First-principles data

Sn3Bi2Se6 [P-31m]
functional: r2SCAN
density: 6.339 g/cm³
mean distance to the nearest neighbour: 2.982 Å
lattice constant a: 7.158 Å
lattice constant c: 7.368 Å
mean distance from Bi to its 6 nearest neighbours: 2.966 Å
expt.: Sn3Bi2Se6 (orthorhombic): density 6.883 g/cm³ (calculated from X-ray cell)